1. tetragonal La2YGaC (space group No. 123): r²SCAN electrons per atom (filled shells, Ga 4p) 2.5, band centre from the Fermi level (filled shells, Ga 4p) -0.88 eV, electrons per atom (filled shells, C 2p) 3.2, band centre from the Fermi level (filled shells, C 2p) -1.82 eV
2. orthorhombic La2Pd4Sn3 (space group No. 64): r²SCAN electrons per atom (filled shells, Sn 5s) 1.4, band centre from the Fermi level (filled shells, Sn 5s) -7.70 eV, electrons per atom (filled shells, Sn 5p) 2.7, band centre from the Fermi level (filled shells, Sn 5p) -2.99 eV
3. Au4In3Sn (space group I4/mmm): r²SCAN electrons per atom (filled shells, Sn 5s) 1.7, band centre from the Fermi level (filled shells, Sn 5s) -7.03 eV, electrons per atom (filled shells, Sn 5p) 2.5, band centre from the Fermi level (filled shells, Sn 5p) -3.49 eV
4. Cs2MgHgI6 (space group P1): r2SCAN+rVV10 electrons per atom (filled shells, Cs 5p) 6.0, band centre from the valence band top (filled shells, Cs 5p) -7.37 eV, electrons per atom (filled shells, Hg 5d) 10, band centre from the valence band top (filled shells, Hg 5d) -5.99 eV, electrons per atom (filled shells, I 5p) 5.6, band centre from the valence band top (filled shells, I 5p) -1.12 eV